- orthorhombic magnesium silicon nitride [Pna2_1], Ge_N defect (site 2 of 2), 1 out of 16: optB88-vdW net spin moment of the cell 0.998 μB, largest spin moment on one atom 0.305 μB
- rocksalt neodymium monoantimonide, (100) slab: r2SCAN work function 4.03 eV
- AgAuCdO2 [C2/c]: PBEsol volume 17.4 Å³/atom
- Co2SeS [P2]: r²SCAN+rVV10 bulk over shear modulus 1.11, longitudinal sound speed 3.27 km/s, transverse sound speed 2.09 km/s, mean sound speed 2.30 km/s, Debye temperature 263 K, minimum lattice thermal conductivity 0.61 W/(m K)